DFT results

Ru(NH3)2(NO)Cl3 in P21/c by r2SCAN+rVV10 => valence-band separation E_v1 − E_v2 0.00 eV
Ge4MgRh3Y2 in No. 115 by r²SCAN => interband ε_2 at 0.5 eV 73, interband ε_2 at 0.75 eV 53, interband ε_2 at 1 eV 30, interband ε_2 at 1.25 eV 21, interband ε_2 at 1.5 eV 16, interband ε_2 at 2 eV 10
Ag4Al3Ca2 in No. 64 by r²SCAN => real relative permittivity (n² − k²) at 633 nm -16, ε_2 at 633 nm 14
C13H14O7 in No. 15 by r2SCAN+rVV10 => energy above the convex hull 173 meV atom⁻¹, cohesive energy 4.98 eV/atom, mass density 1.59 g/cm³
RhAsS in Pca21, electrons by r2SCAN + spin-orbit coupling (remark: The undoped crystal's own electrons and holes change the coefficient by 10 μV/K or more up to 10¹⁸ per cm³ at 900 K, and the second set's often at heavier doping and lower temperature too. Those values hang on the gap, and on giving electrons and holes the same relaxation time. r2SCAN usually makes a gap too narrow. HSE06 gives these bands a gap of 1.83 eV) => Seebeck coefficient (1e+18 cm⁻³ doping, 300 K) -559 uV/K, Seebeck coefficient (1e+19 cm⁻³ doping, 300 K) -365 uV/K, Seebeck coefficient (1e+20 cm⁻³ doping, 300 K) -198 uV/K, Seebeck coefficient (1e+21 cm⁻³ doping, 300 K) -102 uV/K
spinel CdSe4Y2 by r2SCAN+rVV10 => centroid of the Y-projected phonon DOS 143 cm-1, centroid of the Cd-projected phonon DOS 97 cm-1, centroid of the Se-projected phonon DOS 138 cm-1
Ag2CeS4Tl2 in No. 12 by r2SCAN+rVV10 => energy above the convex hull 0.0 meV atom⁻¹, cohesive energy 3.98 eV/atom, mass density 6.85 g/cm³, ΔE_f with SOC -0.866 eV/atom
(0 0 1) Mn2S4V surface in No. 12, t_film = 15.6 Å by PBEsol+DMFT => maximum long-time d-shell magnetic moment in the paramagnetic phase 3.239 Bohr magnetons, largest instantaneous d-shell magnetic moment 3.471 Bohr magnetons
Bi2Ca2O2Se3 in No. 12 by r²SCAN (remark: elastically unstable) => mass density 6.13 g/cm³
CdTe2Zn in No. 8, In_{Zn} center (site 3 of 4), 1 in every 12 substituted by LDA (remark: doubtful: the cell, or its vacuum, may be too small for this result) => computed widest DOS gap near the Fermi level E_F 0.295 eV
O in No. 136, pressurized to 3 GPa by HSE06+D3 (remark: doubtful: two programs disagree under rVV10) => lattice parameter along the a axis 4.182 Å, mean nearest-neighbour distance 1.207 Å, d_min(O–first shell) 1.207 Å, longest center-to-vertex distance in the O coordination polyhedron 1.207 Å, (V − V_0)/V_0 -25.46 %
CrLaS3 in No. 62 by r²SCAN => mean-field ordering temperature 144 K, paramagnetic Curie temperature θ_p 34 K, bandwidth of spin-wave excitations 40 meV, spin-wave velocity along the fastest direction 7.5 km/s
N7SiV6 in No. 166 by r²SCAN (remark: the magnetic order is undecided) => maximum magnetic moment on an individual atom 0.17 Bohr magnetons, magnetisation μ_0M 0.04 T, unsigned degree of spin polarisation at E_F 51 %, energy by which FM order is favored over the best competing order 0.0 meV per magnetic atom
Br2Se2U in No. 12 by r2SCAN+rVV10 => mean Bader effective charge Q_B of U 2.05 e, mean Bader effective charge Q_B of Se -0.42 e, mean Bader effective charge Q_B of Br -0.60 e
AlBa2NbO6 in No. 225, [111] axis strained uniaxially by -2.4% by r²SCAN => strain energy E_s 7.718 meV atom⁻¹, axial stress under uniaxial loading (tensile positive) -8.204 GPa
CaMg2Pt2 in No. 139 by HSE06 => frequency of the lowest Γ-point optical mode (negative values denote imaginary frequencies) 84.32 cm-1
B2CPt2Th in No. 139 by r²SCAN => reflection dip wavelength λ_dip 490 nm, reflectance R(λ_dip) 36 %
Al2As4Sr3 in No. 15, under biaxial strain of +1.5% in the (100) plane by PBEsol => frequency of the lowest Γ-point optical mode (negative values denote imaginary frequencies) 51.93 cm-1
La5NSn3 in No. 12 by r²SCAN => shortest La–N distance 2.61 Å, shortest La–Sn distance 3.30 Å
AgCsO in No. 139, F_{O} center by r2SCAN+rVV10 with HSE06 band edges => number of unpaired electrons per defect of charge +1 0.00, number of unpaired electrons per defect of charge 0 1, number of unpaired electrons per defect of charge -1 0.00
TaNbFe2 in Fm-3m by r²SCAN => mean Bader effective charge Q_B of Ta 0.75 e, mean Bader effective charge Q_B of Nb 0.85 e, mean Bader effective charge Q_B of Fe -0.80 e
1L-PtSSe/1L-PdS2 by r2SCAN+rVV10 => areal binding energy 15.85 meV/Å^2, vdW gap width 3.267 Å, interface dipole Δ 0.053 eV
In2Se4Zn in No. 82, p-type transport by r2SCAN + spin-orbit coupling => Seebeck coefficient (1e+18 cm⁻³ doping, 300 K) 499 uV/K, Seebeck coefficient (1e+19 cm⁻³ doping, 300 K) 310 uV/K, Seebeck coefficient (1e+20 cm⁻³ doping, 300 K) 153 uV/K, Seebeck coefficient (1e+21 cm⁻³ doping, 300 K) 54 uV/K
FeRuTa6 in No. 139, Mössbauer signal from 99Ru nuclei by r²SCAN => isomer shift (IS) at the Ru site relative to Ru metal 0.17 mm/s, Ru Mössbauer quadrupole coupling constant e²qQ -0.57 mm/s, electric field gradient (EFG) V_zz at ruthenium nuclei -7.33 ×10²¹ V/m², ruthenium electric field gradient (EFG) asymmetry parameter 0.00